DFT results

Calculations on tetragonal HfPd₉Sb₂ (space group #123) with r2SCAN meta-GGA yield an electrons per atom (filled shells, Sb 5p) of 3.1 and a band centre from the Fermi level (filled shells, Sb 5p) of -4.87 eV.

Calculations on rhombohedral W₃Te₄ (space group #148) with r²SCAN+rVV10 yield a volume of 26 Å³/atom.

Calculations on the Hᵢ defect in orthorhombic Cd₄Te₃S (space group #31) (in the growth that favours it most) with r²SCAN+rVV10 with HSE06 band edges yield a formation energy with Fermi level in mid gap of 1.56 eV.

Calculations on monoclinic Sr₃CaY₂MgSn₅O₁₈ (space group #11) with HSE06 hybrid DFT yield a calculated band gap of 4.2 eV.